Computed values

Task: estimate the r²SCAN result for BaRuGa2Al [P4/mmm].
Answer: electric field gradient Vzz at Al -6.93 ×10²¹ V/m², EFG asymmetry parameter η at the Al site 0.00, absolute value of the nuclear quadrupole coupling constant of aluminum 24.6 MHz and highest NQR transition frequency for Al 7.37 MHz

Task: estimate the r²SCAN result for N₃ZnZr₆ [#11].
Answer: electric field gradient Vzz at Zn 5.71 ×10²¹ V/m², EFG asymmetry parameter η at the Zn site 0.45, absolute value of the nuclear quadrupole coupling constant of zinc 16.8 MHz and highest NQR transition frequency for Zn 4.88 MHz

Task: estimate the r2SCAN+rVV10 result for CuHgSe₂Tl [#13].
Answer: electric field gradient Vzz at Tl 4.22 ×10²¹ V/m², electric field gradient Vzz at Cu -8.66 ×10²¹ V/m², EFG asymmetry parameter η at the Cu site 0.16, absolute value of the nuclear quadrupole coupling constant of copper 46.1 MHz and highest NQR transition frequency for Cu 23.1 MHz

Task: estimate the r²SCAN result for AgAl₂Au₄Y [#166].
Answer: electric field gradient Vzz at Ag 0.98 ×10²¹ V/m², EFG asymmetry parameter η at the Ag site 0.00, electric field gradient Vzz at Al 2.38 ×10²¹ V/m², EFG asymmetry parameter η at the Al site 0.00, absolute value of the nuclear quadrupole coupling constant of aluminum 8.43 MHz and highest NQR transition frequency for Al 2.53 MHz

Task: estimate the r2SCAN+rVV10 result for AgBi₂La [#129].
Answer: electric field gradient Vzz at La 2.45 ×10²¹ V/m², EFG asymmetry parameter η at the La site 0.00, absolute value of the nuclear quadrupole coupling constant of lanthanum 12.2 MHz, highest NQR transition frequency for La 2.62 MHz, electric field gradient Vzz at Ag -0.35 ×10²¹ V/m² and EFG asymmetry parameter η at the Ag site 0.00

Task: estimate the r²SCAN result for Ga₂Hf₂Zr [#127].
Answer: electric field gradient Vzz at Hf 7.11 ×10²¹ V/m², EFG asymmetry parameter η at the Hf site 0.71, absolute value of the nuclear quadrupole coupling constant of hafnium 579 MHz, highest NQR transition frequency for Hf 117 MHz, electric field gradient Vzz at Zr 5.26 ×10²¹ V/m² and EFG asymmetry parameter η at the Zr site 0.00

Task: estimate the r²SCAN result for Hf₃NbV₈ [#160].
Answer: electric field gradient Vzz at Nb -0.85 ×10²¹ V/m², EFG asymmetry parameter η at the Nb site 0.00, absolute value of the nuclear quadrupole coupling constant of niobium 6.54 MHz and highest NQR transition frequency for Nb 1.09 MHz

Q: What does r2SCAN+rVV10 give for ordered Mg₀.₂₅Zn₀.₇₅Te [#121]?
A: The electric field gradient Vzz at Mg is 0.013 ×10²¹ V/m², the EFG asymmetry parameter η at the Mg site is 0.00, the absolute value of the nuclear quadrupole coupling constant of magnesium is 0.064 MHz, the highest NQR transition frequency for Mg is 0.019 MHz, the electric field gradient Vzz at Te is -12.4 ×10²¹ V/m² and the EFG asymmetry parameter η at the Te site is 0.14.

Task: estimate the r²SCAN result for TiNbAuAl [Pmmm].
Answer: electric field gradient Vzz at Ti 3.17 ×10²¹ V/m², EFG asymmetry parameter η at the Ti site 0.02, absolute value of the nuclear quadrupole coupling constant of titanium 19.0 MHz, highest NQR transition frequency for Ti 4.06 MHz, electric field gradient Vzz at Nb 3.63 ×10²¹ V/m² and EFG asymmetry parameter η at the Nb site 0.78

Q: What does r2SCAN+rVV10 give for C₅H₁₁NNiO₇S [#4]?
A: The electric field gradient Vzz at N is -7.92 ×10²¹ V/m², the EFG asymmetry parameter η at the N site is 0.49, the absolute value of the nuclear quadrupole coupling constant of nitrogen is 3.91 MHz, the highest NQR transition frequency for N is 3.42 MHz, the electric field gradient Vzz at Ni is 1.81 ×10²¹ V/m² and the EFG asymmetry parameter η at the Ni site is 0.75.

Task: estimate the r2SCAN+U result for CoF₆K [#166].
Answer: electric field gradient Vzz at K -0.085 ×10²¹ V/m², EFG asymmetry parameter η at the K site 0.00, absolute value of the nuclear quadrupole coupling constant of potassium 0.124 MHz, highest NQR transition frequency for K 0.062 MHz, electric field gradient Vzz at Co -18.2 ×10²¹ V/m² and EFG asymmetry parameter η at the Co site 0.00

Task: estimate the r2SCAN+rVV10 result for PbInSeI [R3m].
Answer: electric field gradient Vzz at Pb 2.46 ×10²¹ V/m², EFG asymmetry parameter η at the Pb site 0.00, electric field gradient Vzz at In -2.20 ×10²¹ V/m², EFG asymmetry parameter η at the In site 0.00, absolute value of the nuclear quadrupole coupling constant of indium 41.1 MHz and highest NQR transition frequency for In 6.85 MHz

Q: What does r2SCAN+U give for SrFeIrO5 [P-1]?
A: The electric field gradient Vzz at Sr is 9.22 ×10²¹ V/m², the EFG asymmetry parameter η at the Sr site is 0.45, the absolute value of the nuclear quadrupole coupling constant of strontium is 68.0 MHz, the highest NQR transition frequency for Sr is 11.1 MHz, the electric field gradient Vzz at Fe is 4.42 ×10²¹ V/m² and the EFG asymmetry parameter η at the Fe site is 0.84.

Task: estimate the r2SCAN+rVV10 result for Ba₃GaSb₃ [#64].
Answer: electric field gradient Vzz at Ga -1.74 ×10²¹ V/m², EFG asymmetry parameter η at the Ga site 0.90, absolute value of the nuclear quadrupole coupling constant of gallium 7.21 MHz and highest NQR transition frequency for Ga 4.06 MHz

Q: What does r2SCAN+rVV10 give for IO₂Rb₅ [#63]?
A: The electric field gradient Vzz at O is -1.74 ×10²¹ V/m², the EFG asymmetry parameter η at the O site is 0.97, the absolute value of the nuclear quadrupole coupling constant of oxygen is 1.08 MHz, the highest NQR transition frequency for O is 0.287 MHz, the electric field gradient Vzz at I is -2.98 ×10²¹ V/m² and the EFG asymmetry parameter η at the I site is 0.86.

Task: estimate the r2SCAN+U result for YMnCrO6 [P-31c].
Answer: electric field gradient Vzz at Cr -8.31 ×10²¹ V/m², EFG asymmetry parameter η at the Cr site 0.00, absolute value of the nuclear quadrupole coupling constant of chromium 30.1 MHz, highest NQR transition frequency for Cr 15.1 MHz, electric field gradient Vzz at O -4.10 ×10²¹ V/m² and EFG asymmetry parameter η at the O site 0.44

Task: estimate the r²SCAN result for Sr2Pt4Zn5 [Fmmm].
Answer: electric field gradient Vzz at Sr 9.87 ×10²¹ V/m², EFG asymmetry parameter η at the Sr site 0.24, absolute value of the nuclear quadrupole coupling constant of strontium 72.8 MHz and highest NQR transition frequency for Sr 12.1 MHz

Task: estimate the r²SCAN result for Mn2InCr3Se8 [R-3m].
Answer: electric field gradient Vzz at Mn -0.80 ×10²¹ V/m², EFG asymmetry parameter η at the Mn site 0.00, absolute value of the nuclear quadrupole coupling constant of manganese 6.39 MHz, highest NQR transition frequency for Mn 1.92 MHz, electric field gradient Vzz at In -2.24 ×10²¹ V/m² and EFG asymmetry parameter η at the In site 0.00

Q: What does r²SCAN give for Al2IrO6 [P42/mnm]?
A: The electric field gradient Vzz at Al is 1.08 ×10²¹ V/m², the EFG asymmetry parameter η at the Al site is 0.82, the absolute value of the nuclear quadrupole coupling constant of aluminum is 3.82 MHz and the highest NQR transition frequency for Al is 1.04 MHz.

Task: estimate the r2SCAN+rVV10 result for K4PoSe [P4/mmm].
Answer: electric field gradient Vzz at K -0.49 ×10²¹ V/m², EFG asymmetry parameter η at the K site 0.93, absolute value of the nuclear quadrupole coupling constant of potassium 0.717 MHz, highest NQR transition frequency for K 0.406 MHz, electric field gradient Vzz at Po 8.03 ×10²¹ V/m² and EFG asymmetry parameter η at the Po site 0.00

Task: estimate the r²SCAN result for RuY₂Zn₃ [#166].
Answer: electric field gradient Vzz at Y 3.45 ×10²¹ V/m², EFG asymmetry parameter η at the Y site 0.00, electric field gradient Vzz at Ru 1.48 ×10²¹ V/m², EFG asymmetry parameter η at the Ru site 0.00, absolute value of the nuclear quadrupole coupling constant of ruthenium 16.5 MHz and highest NQR transition frequency for Ru 4.94 MHz

Q: What does r2SCAN+rVV10 give for As₄Ba₂Sn₂Sr [#12]?
A: The electric field gradient Vzz at Ba is 4.93 ×10²¹ V/m², the EFG asymmetry parameter η at the Ba site is 0.40, the absolute value of the nuclear quadrupole coupling constant of barium is 28.1 MHz, the highest NQR transition frequency for Ba is 14.4 MHz, the electric field gradient Vzz at Sr is -1.89 ×10²¹ V/m² and the EFG asymmetry parameter η at the Sr site is 0.53.

Task: estimate the r²SCAN result for Rh2GeSb [P21/m].
Answer: electric field gradient Vzz at Ge 6.64 ×10²¹ V/m², EFG asymmetry parameter η at the Ge site 0.90, absolute value of the nuclear quadrupole coupling constant of germanium 31.5 MHz, highest NQR transition frequency for Ge 4.88 MHz, electric field gradient Vzz at Sb -12.7 ×10²¹ V/m² and EFG asymmetry parameter η at the Sb site 0.98

Task: estimate the r²SCAN result for Mn₂NbP₁₂ [#15].
Answer: electric field gradient Vzz at Nb 2.10 ×10²¹ V/m², EFG asymmetry parameter η at the Nb site 0.29, absolute value of the nuclear quadrupole coupling constant of niobium 16.2 MHz, highest NQR transition frequency for Nb 2.69 MHz, electric field gradient Vzz at Mn -4.94 ×10²¹ V/m² and EFG asymmetry parameter η at the Mn site 0.94